Simulation summary

PET-MAD-S 1.6 (machine-learned potential) predicts that Ta2P (space group I4/mcm, no. 140) has a B_0 of 195 GPa. DFT-r2SCAN gives BaLaNi4Si2 (space group P-6m2) a B_0 of 93 GPa. DFT-r2SCAN gives YFe6Ga6 (space group Immm) a B_0 of 127 GPa. DFT-r2SCAN gives LaZnTl (space group P63/mmc, no. 194) a B_0 of 59 GPa. DFT-PBEsol gives Pd4Au5 (space group Immm, no. 71) a B_0 of 189 GPa. DFT-r2SCAN predicts that CuNiSbS3 (space group P212121, no. 19) has a B_0 of 55 GPa. DFT-r2SCAN predicts that CaGa3Al4 (space group P4/mmm) has a B_0 of 66 GPa. r2SCAN+rVV10 predicts that NaTh2Ga2Ge2N2 (space group R-3m, no. 166) has a B_0 of 61 GPa. EAM (force field) predicts that Fe3PdPtNi7 (space group Pmmm, no. 47) has a B_0 of 162 GPa. optB88-vdW gives CdAlSbSe (space group R3m, no. 160) a B_0 of 47 GPa. DFT-r2SCAN gives MgTi2CoIr2Al2 (space group P-4m2, no. 115) a B_0 of 177 GPa. DFT-r2SCAN gives LuTe2 (space group C2/m, no. 12) a B_0 of 32 GPa. DFT-r2SCAN gives Sr2CaH6 (space group P-62m, no. 189) a B_0 of 44 GPa. r2SCAN+rVV10 predicts that In4As3S (space group I-42m, no. 121) has a B_0 of 53 GPa. DFT-r2SCAN predicts that MgCdSeS (space group Pca21, no. 29) has a B_0 of 55 GPa. DFT-r2SCAN gives Ca3LaP2N (space group Immm, no. 71) a B_0 of 66 GPa.